Computed values

We ran r2SCAN+rVV10 shifted to the HSE06 gap on Li2BiSbTe4 (space group #10) and found that its refractive index at 589 nm (perpendicular to the bc plane) is 5.23, its refractive index at 589 nm (along c) is 5.78 and its refractive index at 589 nm (along b) is 5.93. When NaAgZn2F6 (space group #15) is calculated with r2SCAN shifted to the HSE06 gap, the refractive index at 589 nm (along b) is 1.51, the refractive index at 589 nm (at 33° from c) is 1.52 and the refractive index at 589 nm (at 38° from a) is 1.53.